Calculated properties

According to r²SCAN with HSE06 band edges, F_{O} in monoclinic LiGaW2O8 [P2/c, No. 13] (Wyckoff position 4g (0.37, 0.38, 0.43)) has a no. of unpaired e⁻ (charge +1) of 0.00, a no. of unpaired e⁻ (charge 0) of 1 and a no. of unpaired e⁻ (charge -1) of 0.00.

At the r²SCAN shifted to the HSE06 gap level, rhombohedral CaMgS2 [R-3m, No. 166] shows a no(589 nm) of 2.26 and a refractive index nc at 589 nm of 2.27.

According to r2SCAN, cubic Nb3Mo5 [Im-3m, No. 229] has an electrical resistivity at 300 K of 4.6 μΩ cm.

At the HSE06+BSE level, AlB4N5 [I-4m2] (-2.25% biaxial strain in the (001) plane) shows a binding energy Eb of the lowest-energy direct exciton of 0.387 eV and a n(589 nm) with excitonic effects of 2.142.